| compound | symmetry | case | theory | remark | result |
|---|---|---|---|---|---|
| alpha-Ta2C | P-3m1 | - | DFT-HSE06 | doubtful | average electron speed at the Fermi level 4.748 10⁵ m/s |
| Sc2IrSn | P4/mmm | - | optPBE-vdW | doubtful | average electron speed at the Fermi level 3.577 10⁵ m/s |
| 1T-SiTe2 | - | +2% axial strain along [11-20] at fixed cross-section | optB88-vdW | - | average electron speed at the Fermi level 4.226 10⁵ m/s; strain energy per atom 2.883 meV/atom; applied uniaxial stress (σ > 0 for tension) 1.467 GPa |
| Ca3Y | Cmmm | external pressure of 8 GPa | DFT-r2SCAN | - | average electron speed at the Fermi level 1.994 10⁵ m/s |
| Hf2Sn | I4/mmm | +3% biaxial strain parallel to (001) | DFT-HSE06 | - | average electron speed at the Fermi level 4.290 10⁵ m/s; strain energy per atom 26.17 meV/atom; half-trace of the in-plane stress tensor (compression negative) 6.253 GPa |
| Au2MgZn | P4/mmm | - | DFT-PBEsol | doubtful | average electron speed at the Fermi level 12.80 10⁵ m/s |
| CrRh2 | Immm | - | r²SCAN+rVV10 | not the ground state; doubtful | average electron speed at the Fermi level 3.444 10⁵ m/s |
| CaZn | Cmcm | [100]–[010] shear strain: +3.6% | BEEF-vdW | doubtful | average electron speed at the Fermi level 4.454 10⁵ m/s |
| SrLa | P4/nmm | same cell size and shape as CaLa | mBEEF | doubtful | average electron speed at the Fermi level 1.936 10⁵ m/s |
| vulcanite CuTe | Pmmn | - | optB88-vdW | - | average electron speed at the Fermi level 6.298 10⁵ m/s |
| AgInS2 | P3m1 | on the lattice of AgInSe2 | DFT-r2SCAN | - | average electron speed at the Fermi level 2.957 10⁵ m/s |
| Sr2IrZn | R3m | - | DFT-PBEsol | doubtful | average electron speed at the Fermi level 3.937 10⁵ m/s |